First-principles data

Task: estimate the r2SCAN result for CdBO₃H [#14].
Answer: unit cell volume 242.6 Å³, number of formula units Z 4 and volume per atom 10.11 Å³

Q: What does r2SCAN give for Ti₂HfGeO₈ [#47]?
A: The unit cell volume (12 atoms) is 128.9 Å³.

Task: estimate the r2SCAN result for BiHgAs [#160] (remark: doubtful: it relaxed to a cell whose proportions differ from the given one's by over 8%).
Answer: unit cell volume (hexagonal axes, 9 atoms) 285.3 Å³

Q: What does r2SCAN give for Be2AlGe2N5 [C2221]?
A: The unit cell volume is 378.4 Å³ and the number of formula units Z is 4.

Task: estimate the PBE result for B2 PtTi.
Answer: unit cell volume (2 atoms) 32.16 Å³

Task: estimate the MACE-MPA-0 (machine-learned potential) result for MoGePt [#107] (remark: doubtful: it relaxed to a cell whose proportions differ from the given one's by over 8%).
Answer: unit cell volume (6 atoms) 91.20 Å³

Task: estimate the BEEF-vdW result for Sn₃PdSr₂ [#8].
Answer: unit cell volume 347.0 Å³ and number of formula units Z 2

Q: What does PBEsol give for SnPbSbCl [#160]?
A: The unit cell volume (hexagonal axes, Z = 3) is 356.1 Å³.

Task: estimate the SevenNet-l3i5 (machine-learned potential) result for Zn₂SeTe [#160].
Answer: unit cell volume (hexagonal axes) 319.6 Å³ and number of formula units Z 3

Task: estimate the r2SCAN+U result for TiCaO₃ [#148].
Answer: unit cell volume (hexagonal axes) 363.9 Å³ and number of formula units Z 6

Q: What does r2SCAN give for AlBP2 [P-4m2]?
A: The unit cell volume (Z = 1) is 63.62 Å³.

Task: estimate the r2SCAN+rVV10 result for TlNaCl₂ [#63].
Answer: unit cell volume (16 atoms) 419.4 Å³

Q: What does PET-OMat-S (machine-learned potential) give for Sn₄Ni₄Cu₆AgIn [#12]?
A: The unit cell volume is 488.9 Å³ and the number of atoms in the cell is 32.

Task: estimate the r2SCAN result for Fe₂Y₂C [#166].
Answer: unit cell volume (hexagonal axes) 264.3 Å³ and number of atoms in the cell 15

Task: estimate the revPBE0 result for Bi₂AgK₂Rb₃ [#166].
Answer: unit cell volume (hexagonal axes, 24 atoms) 1052 Å³

Q: What does HSE06+D3 give for Pb15MgO16 [Cm]?
A: The unit cell volume is 1175 Å³ and the number of atoms in the cell is 64.

Q: What does r2SCAN+rVV10 give for Pt₃SrBaLi [#160]?
A: The unit cell volume (hexagonal axes, 18 atoms) is 365.6 Å³ and the volume per atom is 20.31 Å³.

Task: estimate the r2SCAN+U, at 300 K with vibrations result for perovskite NiKF₃ [#221].
Answer: unit cell volume 65.90 Å³ and number of atoms in the cell 5

Q: What does r2SCAN give for Cs2HgSiF6 [Fm-3m]?
A: The unit cell volume is 816.4 Å³, the number of atoms in the cell is 40 and the volume per atom is 20.41 Å³.

Q: What does HSE06 give for chalcopyrite SnZnAs₂ [#122]?
A: The unit cell volume (Z = 4) is 407.5 Å³.

Q: What does r2SCAN give for CdPb₃Te₄ [#139]?
A: The unit cell volume is 1064 Å³ and the number of atoms in the cell is 32.

Task: estimate the HSE06 result for Sn₂BaO₅ [#15].
Answer: unit cell volume (Z = 8) 1057 Å³ and volume per atom 16.51 Å³

Task: estimate the r2SCAN result for La2Pd2SiAs [P-6m2].
Answer: unit cell volume 135.4 Å³, number of formula units Z 1 and volume per atom 22.56 Å³

Task: estimate the SevenNet-l3i5 (machine-learned potential) result for Sn₆AuNi₅ [#148].
Answer: unit cell volume (hexagonal axes) 661.2 Å³ and number of formula units Z 3